Computed values

| Compound | Symmetry | Theory | Result |
|---|---|---|---|
| Ru(CO)6(BF4)2 | I4/m, no. 87 | r2SCAN+rVV10 | field gradient Vzz (Ru) 0.43 ×10²¹ V/m²; field gradient's asymmetry (Ru) 0.00; quadrupole coupling size (Ru) 4.74 MHz; highest NQR line (Ru) 1.42 MHz; field gradient Vzz (B) 0.009 ×10²¹ V/m²; field gradient's asymmetry (B) 0.00 |
| Y3Ni2In3 | P-62m, no. 189 | DFT (r2SCAN) | field gradient Vzz (In) -11.1 ×10²¹ V/m²; field gradient's asymmetry (In) 0.42; quadrupole coupling size (In) 208 MHz; highest NQR line (In) 34.2 MHz |
| Ti3V3C | Fd-3m, no. 227 | DFT (r2SCAN) | field gradient Vzz (Ti) -6.26 ×10²¹ V/m²; field gradient's asymmetry (Ti) 0.15; quadrupole coupling size (Ti) 37.4 MHz; highest NQR line (Ti) 7.99 MHz; field gradient Vzz (C) -0.19 ×10²¹ V/m²; field gradient's asymmetry (C) 0.00 |
| TiFeCo2 | P4/mmm | DFT (r2SCAN) | field gradient Vzz (Co) -1.05 ×10²¹ V/m²; field gradient's asymmetry (Co) 0.00; quadrupole coupling size (Co) 10.7 MHz; highest NQR line (Co) 2.29 MHz |
| SrTeO4 | I41/a | DFT (r2SCAN) | field gradient Vzz (O) 15.4 ×10²¹ V/m²; field gradient's asymmetry (O) 0.06; quadrupole coupling size (O) 9.56 MHz; highest NQR line (O) 2.87 MHz |
| ScRhGaAl4 | P4/mmm, no. 123 | DFT (r2SCAN) | field gradient Vzz (Ga) 3.03 ×10²¹ V/m²; field gradient's asymmetry (Ga) 0.00; quadrupole coupling size (Ga) 12.5 MHz; highest NQR line (Ga) 6.27 MHz; field gradient Vzz (Al) 4.10 ×10²¹ V/m²; field gradient's asymmetry (Al) 0.72 |
| Li2NiAl8 | P4/mmm, no. 123 | DFT (r2SCAN) | field gradient Vzz (Li) 0.03 ×10²¹ V/m²; field gradient Vzz (Ni) 1.14 ×10²¹ V/m²; field gradient's asymmetry (Ni) 0.00; quadrupole coupling size (Ni) 4.46 MHz; highest NQR line (Ni) 2.23 MHz |
| AgIrS2 | P6_3/mmc, no. 194 | DFT (r2SCAN) | field gradient Vzz (Ag) -23.1 ×10²¹ V/m²; field gradient's asymmetry (Ag) 0.00; field gradient Vzz (S) 0.46 ×10²¹ V/m²; field gradient's asymmetry (S) 0.00; quadrupole coupling size (S) 0.779 MHz; highest NQR line (S) 0.389 MHz |
| Ag3B6O10I | Pnma, no. 62 | DFT (r2SCAN) | field gradient Vzz (I) 44.5 ×10²¹ V/m²; field gradient's asymmetry (I) 0.15; quadrupole coupling size (I) 740 MHz; highest NQR line (I) 221 MHz |
| Y2NiSb | Amm2, no. 38 | DFT (r2SCAN) | field gradient Vzz (Ni) 0.92 ×10²¹ V/m²; field gradient's asymmetry (Ni) 0.77; quadrupole coupling size (Ni) 3.58 MHz; highest NQR line (Ni) 1.96 MHz; field gradient Vzz (Sb) -6.39 ×10²¹ V/m²; field gradient's asymmetry (Sb) 0.28 |
| Ni8Ir2Ga | C2/m, no. 12 | DFT (r2SCAN) | field gradient Vzz (Ga) -0.79 ×10²¹ V/m²; field gradient's asymmetry (Ga) 0.95; quadrupole coupling size (Ga) 3.28 MHz; highest NQR line (Ga) 1.87 MHz |
| Ca2AuGe | P4/mmm, no. 123 | DFT (r2SCAN) | field gradient Vzz (Ca) -1.04 ×10²¹ V/m²; field gradient's asymmetry (Ca) 0.11; quadrupole coupling size (Ca) 1.03 MHz; highest NQR line (Ca) 0.221 MHz; field gradient Vzz (Ge) 10.7 ×10²¹ V/m²; field gradient's asymmetry (Ge) 0.00 |
| ErCo4B | P6/mmm | DFT (r2SCAN) | field gradient Vzz (B) -0.53 ×10²¹ V/m²; field gradient's asymmetry (B) 0.42; quadrupole coupling size (B) 0.521 MHz; highest NQR line (B) 0.268 MHz |
| ammonium lithium monofluorophosphate | P2_1/c, no. 14 | r2SCAN+rVV10 | field gradient Vzz (N) -0.54 ×10²¹ V/m²; field gradient's asymmetry (N) 0.90; quadrupole coupling size (N) 0.266 MHz; highest NQR line (N) 0.260 MHz; field gradient Vzz (F) 16.3 ×10²¹ V/m²; field gradient's asymmetry (F) 0.02 |
| MnNbVO6 | Pca2_1, no. 29 | r2SCAN+U | field gradient Vzz (Mn) 1.77 ×10²¹ V/m²; field gradient's asymmetry (Mn) 0.09; quadrupole coupling size (Mn) 14.1 MHz; highest NQR line (Mn) 4.23 MHz; field gradient Vzz (Nb) 8.20 ×10²¹ V/m²; field gradient's asymmetry (Nb) 0.28 |
| Zr4Ni3Al16 | P4/mmm, no. 123 | DFT (r2SCAN) | field gradient Vzz (Zr) 3.07 ×10²¹ V/m²; field gradient's asymmetry (Zr) 0.27; quadrupole coupling size (Zr) 13.0 MHz; highest NQR line (Zr) 3.86 MHz |
| Ag3Au4Ge | I4/mmm, no. 139 | DFT (r2SCAN) | field gradient Vzz (Ge) 2.63 ×10²¹ V/m²; field gradient's asymmetry (Ge) 0.06; quadrupole coupling size (Ge) 12.5 MHz; highest NQR line (Ge) 2.08 MHz |
| RbAgHfTeSe2 | P2_1/m, no. 11 | r2SCAN+rVV10 | field gradient Vzz (Hf) -9.51 ×10²¹ V/m²; field gradient's asymmetry (Hf) 0.84; quadrupole coupling size (Hf) 775 MHz; highest NQR line (Hf) 154 MHz; field gradient Vzz (Te) 22.5 ×10²¹ V/m²; field gradient's asymmetry (Te) 0.02 |
| Rb2NaPu3O12 | R-3m, no. 166 | r2SCAN+U | field gradient Vzz (Rb) 0.93 ×10²¹ V/m²; field gradient's asymmetry (Rb) 0.00; quadrupole coupling size (Rb) 2.99 MHz; highest NQR line (Rb) 1.49 MHz; field gradient Vzz (Na) 0.94 ×10²¹ V/m²; field gradient's asymmetry (Na) 0.00 |
| SrBiSe2F | P4/nmm | r2SCAN+rVV10 | field gradient Vzz (Sr) 3.80 ×10²¹ V/m²; field gradient's asymmetry (Sr) 0.00; quadrupole coupling size (Sr) 28.0 MHz; highest NQR line (Sr) 4.67 MHz; field gradient Vzz (Bi) -47.0 ×10²¹ V/m²; field gradient's asymmetry (Bi) 0.00 |
| SrGaOsO5 | C2/c, no. 15 | DFT (r2SCAN) | field gradient Vzz (Sr) 10.1 ×10²¹ V/m²; field gradient's asymmetry (Sr) 0.37; quadrupole coupling size (Sr) 74.3 MHz; highest NQR line (Sr) 12.2 MHz; field gradient Vzz (Ga) 2.45 ×10²¹ V/m²; field gradient's asymmetry (Ga) 0.03 |
| ScFeRh14 | P4/mmm, no. 123 | DFT (r2SCAN) | field gradient Vzz (Sc) -0.20 ×10²¹ V/m²; field gradient's asymmetry (Sc) 0.00; quadrupole coupling size (Sc) 1.08 MHz; highest NQR line (Sc) 0.231 MHz; field gradient Vzz (Fe) -0.46 ×10²¹ V/m²; field gradient's asymmetry (Fe) 0.00 |
| LaNbRh2Sb2 | Pmn2_1, no. 31 | DFT (r2SCAN) | field gradient Vzz (La) -6.45 ×10²¹ V/m²; field gradient's asymmetry (La) 0.80; quadrupole coupling size (La) 32.1 MHz; highest NQR line (La) 6.42 MHz; field gradient Vzz (Nb) 1.79 ×10²¹ V/m²; field gradient's asymmetry (Nb) 0.68 |
| Cs3Tl3CdCl8 | R-3m, no. 166 | r2SCAN+rVV10 | field gradient Vzz (Cd) -0.52 ×10²¹ V/m²; field gradient's asymmetry (Cd) 0.00 |